DFT results

r2SCAN, harmonic run on CdTi3C2 MAX phase, element: Cd, at: M finished: root-mean-square displacement of Cd along one axis at 0 K by r2SCAN = 0.0408 Å, root-mean-square displacement of Cd along one axis at 298 K by r2SCAN = 0.092 Å